DFT results

With r2SCAN+rVV10 shifted to the HSE06 gap, we obtain for ordered Cs0.5K0.5Li2Sb (Pmm2, orthorhombic) a RI (long-wavelength limit) of 2.49, an electronic contribution to the dielectric constant of 6.22, a refractive index at a wavelength of 589 nm of 3.08, a zero-frequency electronic birefringence Δn(0) of 0.039, a birefringence (λ = 589 nm) of 0.281 and a photon energy hν at the 1 per micron onset of direct absorption of 1.90 eV.
Calculations on In2ZrBr2Cl4 (C2/m, monoclinic) with r2SCAN+rVV10 yield an avg. Bader charge (In) of 0.83 e, an avg. Bader charge (Zr) of 2.38 e, an avg. Bader charge (Br) of -0.63 e and an avg. Bader charge (Cl) of -0.69 e.
Calculations on SbAs (Pbam, orthorhombic) (start: HSE06) with G₀W₀@HSE06 with spin-orbit coupling yield a class margin from G₀W₀ quasiparticle energies of 0.14 eV, an E_inv (G0W0, negative for inverted bands) of 0.14 eV and a persistent inversion energy in the single-shot GW approximation of 0.14 eV.
With r2SCAN+rVV10, we obtain for Rb2Se3(110) with a SnO2(100) overlayer a W_sep of 0.55 J/m2, a shortest distance across the interface of 2.66 Å and an interface dipole of 2.22 eV.